## CoPd2ZrO6 [P1]
r²SCAN+U results
remark: the magnetic order is undecided
max. atomic moment: 2.62 μB
net magnetization: 0.21 T
magnitude of the spin polarisation of the Fermi-level density of states: 56 %
energy by which FM order is favored over the best competing order: 2 meV per magnetic atom

## tetragonal IrPt4Al5 [#123], on the lattice of IrCo4Al5
PBEsol results
density of states within about 0.2 eV of the Fermi energy: 0.314 states/eV per atom
C11: 464.9 GPa
C12: 441.6 GPa
C13: 475.6 GPa
C33: 450.6 GPa
C44: 202.7 GPa

## tetragonal Ag2GaAlTe4 [#82]
HSE06 + SOC results
thermopower of the undoped material at 900 K assuming DOS-proportional scattering: -771 μV/K

## Sc2Pt4SnSi [Amm2]
r²SCAN results
Fermi-level DOS projected onto Sc 3d orbitals (per eV per Sc atom): 0.27
Fermi-level DOS projected onto Pt 5d orbitals (per eV per Pt atom): 0.17
Fermi-level DOS projected onto Sn 5s orbitals (per eV per Sn atom): 0.031
Fermi-level DOS projected onto Sn 5p orbitals (per eV per Sn atom): 0.24
Fermi-level DOS projected onto Si 3p orbitals (per eV per Si atom): 0.26

## rhombohedral Bi2AsSe [#166]
r²SCAN+rVV10 results
bulk elastic modulus: 68 GPa

## SrYScTe4 [P2/m]
r²SCAN+rVV10 results
Sr root mean square displacement (1D RMSD) at 298 K: 0.111 Å
Y root mean square displacement (1D RMSD) at 298 K: 0.106 Å
Sc root mean square displacement (1D RMSD) at 298 K: 0.102 Å
Te root mean square displacement (1D RMSD) at 298 K: 0.103 Å

## monoclinic Tl2AgPu3O12 [#12]
r²SCAN results
hull distance: 111 meV/atom
cohesive energy: 4.74 eV per atom
ρ_calc: 7.95 g/cm^3
SOC-corrected formation energy: -1.981 eV per atom

## orthorhombic AgMg2GaS4 [#31]
r²SCAN results
self-trapping energy EST of a hole: 0.15 eV
position of the hole polaron level relative to the valence band edge: 0.48 eV

## AgNiF5 [C2/c]
r²SCAN+U and HSE06 results
ε(0): 6.0

## junction between strontium hafnate and Ba0.5Ca0.5Zr0.25Ti0.75O3, (001) orientation, at the in-plane lattice constant of Ca0.5Pb0.5SnO3
a dielectric-dependent hybrid + SOC results
remark: this method failed a lab check: barrier for electrons
conduction band offset Ec(second layer) − Ec(first layer): -2.290 eV

## triclinic FeC6H2O4N2·2H2O [#2]
r²SCAN+rVV10 results
electron effective mass: 0.98 m_0

## monoclinic WFe2Ni2 [#12]
r²SCAN results
mean net atomic charge of W from Bader analysis: 0.44 e
mean net atomic charge of Fe from Bader analysis: 0.16 e
mean net atomic charge of Ni from Bader analysis: -0.38 e

## orthorhombic AgGaSeS [#24]
r²SCAN results
conduction-band density-of-states effective mass: 0.15 m_0
conduction-band effective DOS at 300 K: 1.4e+18 cm^-3
energy difference between the first and second conduction bands: 1.67 eV
effective mass (holes): 0.93 m_0
hole DOS mass mdh: 1.2 m_0
effective density of states at the valence band edge at 300 K: 3.2e+19 cm^-3

## CdPdH2F8 [C2/m]
r²SCAN+rVV10 results
mean net atomic charge of Cd from Bader analysis: 1.54 e
mean net atomic charge of Pd from Bader analysis: 1.89 e
mean net atomic charge of H from Bader analysis: 0.75 e
mean net atomic charge of F from Bader analysis: -0.62 e

## RbSmS2 [R-3m]
HSE06 results
high-frequency dielectric constant ε∞: 4.39
refractive index: 2.09
Δn: 0.214
reflectivity below the band gap: 0.125
electronic polarizability: 14.3 Å³ per formula unit

## LaNiRhP2 [P4/nmm]
r²SCAN results
σ_abs/V for a small spherical nanoparticle in water at λ = 400–700 nm: 14 μm²/μm³
σ_abs/V for a small spherical nanoparticle in water at λ = 700–1350 nm: 5.9 μm²/μm³

## Rh7Pt [Fm-3m], Ag substituting for Pt, 1 in 4
SevenNet-l3i5 (machine-learned potential) results
energy of substitution: 0.74 eV

## Ag6SbPTe6 [R3m]
MACE-MPA-0 (machine-learned potential) results
E_f: -0.03 eV per atom

## Li2BaCaP2 [P-3m1]
PBE0 results
lowest zone-center optical phonon frequency (negative if imaginary): 85.69 cm⁻¹

## scheelite-type KTcO4 [I41/a], (001) surface, 9.4 Å film
r²SCAN results
calculated min. direct gap: 3.798 eV

## tetragonal CuAl5Se8 [#111], at 600 K
r²SCAN results
lattice thermal conductivity: 2.8 W m⁻¹ K⁻¹
lattice thermal conductivity κl in the absence of isotopic disorder: 2.9 W m⁻¹ K⁻¹
phonon thermal conductivity κph in grains of size 100 nm: 1.9 W m⁻¹ K⁻¹
lattice thermal diffusivity: 1.7 mm²/s
ρc_v: 1.69 MJ/(m³ K)
anharmonic phonon linewidth as a percentage of phonon frequency (weighted by heat capacity): 2.7

## monoclinic Rb2ReO4 [#12]
r²SCAN results
hull distance: 23 meV/atom
cohesive energy: 4.84 eV per atom
ρ_calc: 4.90 g/cm^3
SOC-corrected formation energy: -1.916 eV per atom

## trigonal diindium sulfide [#157]
r²SCAN + SOC results
remark: The undoped crystal's own electrons and holes change the coefficient by 10 μV/K or more up to 10²⁰ per cm³ at 300 K, up to 10²⁰ at 600 K and up to 10²¹ at 900 K, and the second set's often at heavier doping and lower temperature too. Those values hang on the overlap, and on giving electrons and holes the same relaxation time. r2SCAN can close a real gap. HSE06 gives these bands no gap
S (undoped, 300 K): 53 μV/K
S (undoped, 600 K): 54 μV/K
S (undoped, 900 K): 44 μV/K

## hexagonal Ba3Nb6Si4O26 [#189], hole transport
HSE06 + SOC results
remark: The holes are so heavy that they may hop rather than move in bands, which the calculation assumes
thermopower at 300 K for a doping level of 1e+18 cm⁻³: 786 μV/K
thermopower at 300 K for a doping level of 1e+19 cm⁻³: 588 μV/K
thermopower at 300 K for a doping level of 1e+20 cm⁻³: 389 μV/K
thermopower at 300 K for a doping level of 1e+21 cm⁻³: 188 μV/K

## orthorhombic LaPtGa [#62]
r²SCAN results
ω_max: 184 cm⁻¹
arithmetic mean of the phonon frequencies: 107 cm⁻¹
Debye temperature from the mean phonon frequency: 205 K
maximum phonon gap: 6 cm⁻¹
zero-point energy (ZPE): 19.9 meV/atom
constant-volume specific heat (Cv, 298 K): 0.181 J/(g K)

## monoclinic EuY2F8 [#8]
r²SCAN results
europium electric field gradient (Vzz): 8.56 ×10²¹ V/m²
ηQ(Eu): 0.31
Eu NQCC (absolute value): 187 MHz
position of the highest-frequency peak in the europium NQR spectrum: 55.0 MHz
yttrium electric field gradient (Vzz): 5.10 ×10²¹ V/m²
ηQ(Y): 0.11

## (10-17) rhombohedral Zr2Mo2C3 surface [#166]
r²SCAN results
WF: 3.78 eV

## film of cubic Ta3Al2C (110) on cubic beryllium sulfide (110)
r²SCAN+rVV10 results
shortest film–substrate distance: 2.23 Å
interface dipole potential: -0.507 eV

## tetragonal WNi6Cu [#123]
r²SCAN results
density of states at the Fermi level: 0.60 per eV per atom

## HTB-FeF3 [Cmcm]
HSE06 results
calculated smallest valence-to-conduction band separation at the same k-point: 5.05 eV

## hexagonal Y3RuAl3Ge2 [#189]
r²SCAN results
absorptive part of the interband relative permittivity at 0.5 eV: 12
absorptive part of the interband relative permittivity at 0.75 eV: 16
absorptive part of the interband relative permittivity at 1 eV: 18
absorptive part of the interband relative permittivity at 1.25 eV: 19
absorptive part of the interband relative permittivity at 1.5 eV: 20
absorptive part of the interband relative permittivity at 2 eV: 18

## film of cubic thallium hexachloroplatinate (110) on cubic barium stannate (110)
r²SCAN+rVV10 results
separation work: 0.375 J/m^2
shortest film–substrate distance: 2.47 Å
interface dipole potential: 0.290 eV